Calculated properties

Si0.125Ge0.8125Sn0.0625/Ge heterojunction grown on Ge(001)
functional: HSE06 with spin–orbit coupling
conduction band offset Ec(second layer) − Ec(first layer): -0.018 eV
valence band offset Ev(first layer) − Ev(second layer): -0.005 eV
computed bandgap of the first layer: 0.739 eV
computed bandgap of the second layer: 0.716 eV

AlGaAs (Al content 87.5%)/Al0.875Ga0.125As0.875P0.125 heterojunction grown on GaAs(001)
functional: HSE06 with spin–orbit coupling
conduction band offset Ec(second layer) − Ec(first layer): -0.048 eV
valence band offset Ev(first layer) − Ev(second layer): 0.047 eV
computed bandgap of the first layer: 1.965 eV
computed bandgap of the second layer: 1.964 eV

InGaN (In content 18.75%)/GaN heterojunction grown on In0.375Al0.625N(10−10)
functional: HSE06 with spin–orbit coupling
conduction band offset Ec(second layer) − Ec(first layer): 0.389 eV
computed bandgap of the first layer: 2.445 eV
computed bandgap of the second layer: 2.883 eV

ZnSe/MgS0.1875Se0.8125 on GaAs(110)
functional: HSE06 with spin–orbit coupling
conduction band offset Ec(second layer) − Ec(first layer): 0.452 eV
valence band offset Ev(first layer) − Ev(second layer): 0.749 eV
computed bandgap of the first layer: 2.32 eV
computed bandgap of the second layer: 3.52 eV

InAlAs (In content 68.75%)/In0.4375Ga0.5625As0.75Sb0.25 heterojunction grown on InP(110)
functional: HSE06 with spin–orbit coupling
conduction band offset Ec(second layer) − Ec(first layer): -0.158 eV
valence band offset Ev(first layer) − Ev(second layer): -0.394 eV
computed bandgap of the first layer: 1.024 eV
computed bandgap of the second layer: 0.473 eV

LaScO3/BaZr0.5Sn0.5O3 heterojunction grown on LaScO3(001)
functional: a dielectric-dependent hybrid with spin–orbit coupling
remark: this method failed a lab check: barrier for electrons
conduction band offset Ec(second layer) − Ec(first layer): 0.0470 eV

In0.125Al0.8125Ga0.0625P/GaAs heterojunction grown on GaAs(001)
functional: HSE06 with spin–orbit coupling
conduction band offset Ec(second layer) − Ec(first layer): 0.175 eV
valence band offset Ev(first layer) − Ev(second layer): -0.817 eV
computed bandgap of the first layer: 1.947 eV
computed bandgap of the second layer: 1.304 eV

GaAsSb (Sb content 68.75%)/InAlAs (In content 6.25%) heterojunction grown on In0.21Al0.79As(110)
functional: HSE06 with spin–orbit coupling
conduction band offset Ec(second layer) − Ec(first layer): 0.143 eV
valence band offset Ev(first layer) − Ev(second layer): 1.34 eV
computed bandgap of the first layer: 0.459 eV
computed bandgap of the second layer: 1.94 eV

InAsP (P content 87.5%)/InAlAs (In content 93.75%) heterojunction grown on GaSb(001)
functional: HSE06 with spin–orbit coupling
conduction band offset Ec(second layer) − Ec(first layer): -0.330 eV
valence band offset Ev(first layer) − Ev(second layer): -0.169 eV
computed bandgap of the first layer: 0.858 eV
computed bandgap of the second layer: 0.359 eV

β-Al0.75In0.25GaO3/β-Ga2O3 heterojunction grown on β-Ga2O3(−201)
functional: a dielectric-dependent hybrid with spin–orbit coupling
conduction band offset Ec(second layer) − Ec(first layer): -0.544 eV
computed bandgap of the first layer: 5.527 eV
computed bandgap of the second layer: 5.050 eV

HgMgTe (Hg content 62.5%)/HgMgTe (Hg content 6.25%) heterojunction grown on CdTe(001)
functional: HSE06 with spin–orbit coupling
conduction band offset Ec(second layer) − Ec(first layer): 1.275 eV
valence band offset Ev(first layer) − Ev(second layer): 0.640 eV
computed bandgap of the first layer: 0.767 eV
computed bandgap of the second layer: 2.682 eV

Sr0.5Pb0.5TiO3/SrZr0.5Sn0.5O3 heterojunction grown on KTa0.5Nb0.5O3(001)
functional: a dielectric-dependent hybrid with spin–orbit coupling
remark: this method failed a lab check: barrier for electrons
conduction band offset Ec(second layer) − Ec(first layer): 2.541 eV

SrZrO3/PbSnO3 heterojunction grown on SrZrO3(001)
functional: a dielectric-dependent hybrid with spin–orbit coupling
remark: this method failed a lab check: barrier for electrons
conduction band offset Ec(second layer) − Ec(first layer): -1.92 eV

GaAsP (P content 43.75%)/AlP heterojunction grown on GaP(001)
functional: HSE06 with spin–orbit coupling
conduction band offset Ec(second layer) − Ec(first layer): -0.604 eV
valence band offset Ev(first layer) − Ev(second layer): 1.044 eV
computed bandgap of the first layer: 1.764 eV
computed bandgap of the second layer: 2.204 eV

SrHf0.5Ti0.5O3/KTaO3 heterojunction grown on SrHf0.5Ti0.5O3(001)
functional: a dielectric-dependent hybrid with spin–orbit coupling
remark: this method failed a lab check: barrier for electrons
conduction band offset Ec(second layer) − Ec(first layer): -0.838 eV

CdTe/Hg0.125Cd0.875Te on CdTe(001)
functional: HSE06 with spin–orbit coupling
conduction band offset Ec(second layer) − Ec(first layer): -0.184 eV
valence band offset Ev(first layer) − Ev(second layer): -0.070 eV
computed bandgap of the first layer: 1.266 eV
computed bandgap of the second layer: 1.013 eV